r2SCAN+SOC gives Bi2MgPdO6 [P21/c] a VB spin splitting of 0.00 meV, a spin-splitting coefficient α_VB of 0.00 eV Å, a spin-splitting energy ΔE (CB) of 0.00 meV and a coefficient α of the linear-in-k spin splitting in the conduction band of 0.00 eV Å.